Computed values

compound & space group & method & result \\
\hline
Rb2UF6 & Cmcm & r2SCAN+U & magnetic polarization J 0.15 T \\
Cu3RuF8 & #4 & r2SCAN+U & magnetic polarization J 0.23 T; spin polarization at the Fermi level -100 % \\
Ag3PtF8 & #21 & r2SCAN & magnetic polarization J 0.055 T; spin polarization at the Fermi level -85 % \\
Pu2ClF6 & #71 & r2SCAN+U & magnetic polarization J 0.76 T; spin polarization at the Fermi level 100 % \\
PuSb4O12 & #204 & r2SCAN+U & magnetic polarization J 0.21 T \\
EuFe4Al8 & I4/mmm & r2SCAN & magnetic polarization J 0.055 T; spin polarization at the Fermi level -52 % \\
CoMn3N4 & #121 & r2SCAN & magnetic polarization J 1.07 T; spin polarization at the Fermi level 95 % \\
Ti3Co2Ag & P4/mmm & r2SCAN & magnetic polarization J 0.38 T; spin polarization at the Fermi level 50 % \\
La2MnFeO6 & #2 & r2SCAN+U & magnetic polarization J 0.68 T \\
Cs2NiFe(CN)6 & #225 & r2SCAN & magnetic polarization J 0.088 T \\
V2Au3Sb4 & #194 & r2SCAN & magnetic polarization J 0.001 T; spin polarization at the Fermi level 2 % \\
LiPuHfS4 & Imma & r2SCAN & magnetic polarization J 0.35 T \\
Sr3Ca2Ga2 & #12 & r2SCAN & magnetic polarization J 0.009 T; spin polarization at the Fermi level -28 % \\
Y6InSi2 & #71 & r2SCAN & magnetic polarization J 0.019 T; spin polarization at the Fermi level -4 % \\
Ti5MnRu6 & #71 & r2SCAN & magnetic polarization J 0.26 T; spin polarization at the Fermi level 56 % \\
Ti2CoCu & #123 & r2SCAN & magnetic polarization J 0.008 T; spin polarization at the Fermi level 34 % \\